DFT results

WC run on PtAu₂Cu₉ (P3̄m1) finished: average DOS within approximately ±0.4 eV of the Fermi level = 0.263 states/eV per atom
r²SCAN run on Pd₂PtBi₄ (R3̄m) (remark: metallic, and in good metals electrons carry most of the heat) finished: bulk modulus divided by modulus of rigidity = 4.90, compressional wave velocity = 3.14 km/s, transverse sound velocity = 1.26 km/s, average sound velocity = 1.42 km/s, Debye temperature θ_D = 146 K, minimum lattice contribution to the thermal conductivity = 0.38 W/mK
r²SCAN run on Mn₃FeIr₄ (Pmmm) finished: interband imaginary permittivity ε″ at 0.5 eV = 42, interband imaginary permittivity ε″ at 0.75 eV = 34, interband imaginary permittivity ε″ at 1 eV = 32, interband imaginary permittivity ε″ at 1.25 eV = 37, interband imaginary permittivity ε″ at 1.5 eV = 41, interband imaginary permittivity ε″ at 2 eV = 47
r²SCAN run on FrLuO₂ (P6₃/mmc) finished: cell volume per atom = 18 Å³/atom
HSE06 + SOC run on junction between GaAsP (P fraction 0.125) and In₀.₁₈₇₅Al₀.₈₁₂₅As₀.₃₁₂₅P₀.₆₈₇₅ on a (001) GaAs₀.₃₁₂₅P₀.₆₈₇₅ substrate finished: conduction band offset (In₀.₁₈₇₅Al₀.₈₁₂₅As₀.₃₁₂₅P₀.₆₈₇₅ relative to GaAs₀.₈₇₅P₀.₁₂₅) = -0.389 eV, valence band offset (GaAs₀.₈₇₅P₀.₁₂₅ relative to In₀.₁₈₇₅Al₀.₈₁₂₅As₀.₃₁₂₅P₀.₆₈₇₅) = 0.762 eV, theoretical bandgap of GaAs₀.₈₇₅P₀.₁₂₅ = 1.57 eV, theoretical bandgap of In₀.₁₈₇₅Al₀.₈₁₂₅As₀.₃₁₂₅P₀.₆₈₇₅ = 1.94 eV
mBJ run on C3H12AlN (R3m) (remark: doubtful) finished: hole conductivity effective mass (directional harmonic mean) = 7.112 m_0
r²SCAN run on Ba₂Ca(BO₃)₂ (C2/m), at T = 300 K finished: κ_ph = 2.7 W/mK, κ_L (isotopically pure) = 2.7 W/mK, lattice thermal conductivity κ_L for 100 nm grains = 2.0 W/mK, lattice contribution to the thermal diffusivity = 1.3 mm²/s, C_V per unit volume = 2.10 MJ/(m³ K), heat-capacity-weighted mean anharmonic linewidth relative to frequency (%) = 3.2
HSE06 run on Cd₂SbI (I4̄2d) finished: theoretical direct band gap = 1.50 eV, theoretical E_g (with SOC) = 1.26 eV
r²SCAN run on Ca₂RhB₁₀ (Pbam) finished: R at λ = 450 nm = 35 %, R at λ = 550 nm = 41 %, R at λ = 633 nm = 39 %, R at λ = 650 nm = 38 %
HISS run on Sc₂PtAg (P4/mmm) finished: ⟨v_F⟩ = 7.862 10⁵ m/s
r²SCAN run on MgTi₂Ir₂CuGa₂ (P4̄m2) finished: C11 = 287 GPa, C12 = 79.9 GPa, C13 = 161 GPa, C33 = 195 GPa, C44 = 94.5 GPa, C66 = 17.6 GPa
r²SCAN run on Be₂(BO₃)F (R3̄c), at T = 300 K finished: C_V per unit volume = 2.19 MJ/(m³ K)
r²SCAN+rVV10 run on orthorhombic SiS2 (Ibam), (110) surface, ending in S over S and 2 Si finished: mean of the two principal surface stresses (tension positive) = -0.1 N/m
r²SCAN+DMFT at 600 K with a fixed double counting run on MnAu₃ (P6₃/mmc) finished: proportion of states on the magnetic ions at the poorer edge of the DMFT band gap, defined as 0 if the gap is absent or set by a broad band = 0.00 %, DMFT average long-lived local moment per Mn atom = 3.93 μ_B
r²SCAN run on LaIrCuGe2 (I-4m2) finished: magnitude of the Cu quadrupole coupling constant = 15.0 MHz, maximum copper nuclear quadrupole resonance (NQR) frequency = 7.52 MHz, EFG tensor eigenvalue V_zz for Ge = 7.42 ×10²¹ V/m², Ge quadrupolar asymmetry parameter η_Q = 0.94, magnitude of the Ge quadrupole coupling constant = 35.2 MHz, maximum germanium nuclear quadrupole resonance (NQR) frequency = 5.42 MHz
r²SCAN+rVV10 run on RbTlS4 (P1) finished: Rb 4p orbital occupancy per atom = 6.0, band center ε_4p − E_VBM of occupied Rb states = -10.62 eV, Tl 6s orbital occupancy per atom = 1.9, band center ε_6s − E_VBM of occupied Tl states = -4.45 eV, Tl 6p orbital occupancy per atom = 1.0, S 3p orbital occupancy per atom = 4.3